Calculated properties

NiSbO2 [C2221] / r²SCAN / calculated band gap Eg 0.0 eV
BaCaCo2F8 [P-1] / HSE / calculated band gap Eg 5.4 eV
niobium boride (Nb3B4) [Immm], biaxially strained by +1% in the (100) plane / MS0 / calculated band gap Eg 0.0 eV [observed: unstrained Nb3B4 (Immm): band gap = 0 eV (metallic, no gap)]
strontium gold antimonide (Sr3Au4Sb2) [C2/m] / r2SCAN+rVV10 / calculated band gap Eg 0.0 eV
potassium cerium plutonium selenide (K3CePu3Se8) [R-3m] / r2SCAN+rVV10 / calculated band gap Eg 0.0 eV
MgLaNi2Ga2 [P-3m1], +1.6% biaxial strain in the (0001) plane / HSE / calculated band gap Eg 0.0 eV
AgIn, (100) film, about 13 Å thick (on the ordered crystal's own axes), with Al for the outermost In / HSE12s / calculated band gap Eg 0.0 eV
hafnium iron nitride (Hf2FeN) [R-3m] / GGA-PBEsol / calculated band gap Eg 0.0 eV
intermetallic FeAl5Cd [Ama2] / PBEsol+DMFT / calculated band gap Eg 0.0 eV
Al2SeS [Cmmm], 1/1 superlattice / HSE / calculated band gap Eg 1.0 eV
ZnSe2O5 [C2/c] / HSE / calculated band gap Eg 4.5 eV
Mo0.359W0.641S2 [R3m], random alloy / HSE / calculated band gap Eg 1.5 eV